DFT results

Mn₅Fe (Cmmm) by PBEsol+DMFT → γ 43.554 mJ/(mol K²)
Ru₃Co₂NiAl₂ (P4/mmm) by PBEsol+DMFT → γ 52.088 mJ/(mol K²)
Rh₄CuAl₃ (R3̄m) by PBEsol+DMFT → γ 7.376 mJ/(mol K²)
Ni₅Ag (Cmmm) by PBEsol+DMFT → γ 136.92 mJ/(mol K²)
Ti₂CdC MAX phase by PBEsol+DMFT → γ 5.772 mJ/(mol K²)
delta-Al₃Ni₂ (P3̄m1) by PBEsol+DMFT → γ 3.355 mJ/(mol K²)
Nb₂Co₃Cu (Ama2) by PBEsol+DMFT → γ 35.778 mJ/(mol K²)
Fe₃Si₄ (001) surface (C2/m), 4.4 Å film by PBEsol+DMFT → γ 65.247 mJ/(mol K²)
Nb6AlSn (Pm-3) by PBEsol+DMFT → γ 35.576 mJ/(mol K²)
TiMoGe4 (F222) by PBEsol+DMFT → γ 7.422 mJ/(mol K²)
FeGaAl (P4₂/mmc) by PBEsol+DMFT (remark: not the ground state) → γ 21.942 mJ/(mol K²)
NbNi₄P₂ (001) surface (P4₂/mnm), 3.5 Å film by PBEsol+DMFT → γ 24.738 mJ/(mol K²)
LaFe (Cmcm), on the lattice of LaPd by PBEsol+DMFT → γ 35.04 mJ/(mol K²)
Mg2FeGa3 (P63/mmc) by PBEsol+DMFT → γ 25.506 mJ/(mol K²)
δ′-NbN (P63/mmc), +1.5% uniaxial strain along [11-20] by PBEsol+DMFT → γ 1.056 mJ/(mol K²); vs measured: unstrained NbN (phase not stated): Sommerfeld coefficient = 2.6 mJ/(mol K²) (low-temperature specific heat)
SrFeAl₂ (P2₁/m) by PBEsol+DMFT → γ 29.300 mJ/(mol K²)
1T-titanium diselenide (TiSe2) (P3̄m1) by PBEsol+DMFT → γ 1.701 mJ/(mol K²)
Ni₃AgSn₂Sb (Cm) by PBEsol+DMFT → γ 9.219 mJ/(mol K²)
Y₂CrMoCSi₂ (Cm) by PBEsol+DMFT → γ 7.154 mJ/(mol K²)
Au₆NiBi (P4/mmm), on the lattice of Pd6NiBi by PBEsol+DMFT → γ 7.688 mJ/(mol K²)
Zr₃ScFeCo₃ (C2/c) by PBEsol+DMFT → γ 39.832 mJ/(mol K²)
TiCu₈ (100) surface (I4/mmm), 7.7 Å film by PBEsol+DMFT → γ 17.046 mJ/(mol K²)
RhNiCu2 (I-4m2) by PBEsol+DMFT → γ 28.464 mJ/(mol K²)
SrNi₂Ge₂ (I4/mmm) by PBEsol+DMFT → γ 8.650 mJ/(mol K²)